[derived from HSE06, and from the study of self-trapping (r2SCAN, with the carrier's self-interaction removed), with any spin-orbit correction] orthorhombic Cs8(N3)7(OH) (Pmm2, No. 25): calculated E_g (incl. any SOC shift) − STH level depth = 2.54 eV
[derived from HSE06, and from the study of self-trapping (r2SCAN+rVV10, with the carrier's self-interaction removed), with any spin-orbit correction] hexagonal PF5 (phosphorus(V) fluoride) (P6_3/mmc, No. 194): calculated E_g (incl. any SOC shift) − STH level depth = 4.44 eV